{"formula": "Pt2Al", "sg": "Pnma, No. 62", "case": "at 600 K", "xc": "DFT (r2SCAN)", "median free path (heat carriers) [nm]": 6.1, "median speed (heat carriers) [km/s]": 1.8, "median lifetime (heat carriers) [ps]": 3.0}
{"formula": "alpha-germanium(II) sulfide", "case": "at 300 K", "xc": "r²SCAN+rVV10", "median free path (heat carriers) [nm]": 24, "median speed (heat carriers) [km/s]": 2.0, "median lifetime (heat carriers) [ps]": 11}
{"formula": "BiRhSe", "sg": "P213, No. 198", "case": "at 600 K", "xc": "DFT (r2SCAN)", "median free path (heat carriers) [nm]": 48, "median speed (heat carriers) [km/s]": 2.2, "median lifetime (heat carriers) [ps]": 20}
{"formula": "LaCuO3", "sg": "Pbcm", "case": "at 300 K", "xc": "DFT (r2SCAN)", "median free path (heat carriers) [nm]": 81, "median speed (heat carriers) [km/s]": 2.7, "median lifetime (heat carriers) [ps]": 23}
{"formula": "Cd5Te4S", "sg": "R3m, No. 160", "case": "at 300 K", "xc": "r²SCAN+rVV10", "median free path (heat carriers) [nm]": 100, "median speed (heat carriers) [km/s]": 1.6, "median lifetime (heat carriers) [ps]": 57}
{"formula": "Sc3CrO6", "sg": "R-3, No. 148", "case": "at 600 K", "xc": "r²SCAN+U", "median free path (heat carriers) [nm]": 25, "median speed (heat carriers) [km/s]": 4.4, "median lifetime (heat carriers) [ps]": 5.5}
{"formula": "Nd2Fe2O3Se2", "sg": "I4/mmm, No. 139", "case": "at 300 K", "xc": "DFT (r2SCAN)", "median free path (heat carriers) [nm]": 8.0, "median speed (heat carriers) [km/s]": 2.4, "median lifetime (heat carriers) [ps]": 4.2}
{"formula": "MgHfN2", "sg": "I41/amd, No. 141", "case": "at 300 K", "xc": "DFT (r2SCAN)", "median free path (heat carriers) [nm]": 240, "median speed (heat carriers) [km/s]": 4.1, "median lifetime (heat carriers) [ps]": 59}
{"formula": "BaNiTeO6", "sg": "P312", "case": "at 600 K", "xc": "r²SCAN+U", "median free path (heat carriers) [nm]": 11, "median speed (heat carriers) [km/s]": 2.7, "median lifetime (heat carriers) [ps]": 5.1}
{"formula": "niobium(IV) bromide (NbBr4)", "sg": "C2/m, No. 12", "case": "at 600 K", "xc": "r²SCAN+rVV10", "median free path (heat carriers) [nm]": 5.9, "median speed (heat carriers) [km/s]": 1.6, "median lifetime (heat carriers) [ps]": 3.5}
{"formula": "mullite-type Bi2Fe4O9", "case": "at 300 K", "xc": "r²SCAN+U", "median free path (heat carriers) [nm]": 73, "median speed (heat carriers) [km/s]": 2.3, "median lifetime (heat carriers) [ps]": 32}
{"formula": "Li2ZrTeO6", "sg": "R3, No. 146", "case": "at 600 K", "xc": "DFT (r2SCAN)", "median free path (heat carriers) [nm]": 13, "median speed (heat carriers) [km/s]": 4.1, "median lifetime (heat carriers) [ps]": 2.6}